Computed values

[HSE06] TlFeP2O8 (space group C2/m, No. 12): calculated VBM–CBM gap = 3.31 eV
[r2SCAN+rVV10] W2TeS3 (space group Cm, No. 8): calculated VBM–CBM gap = 0.96 eV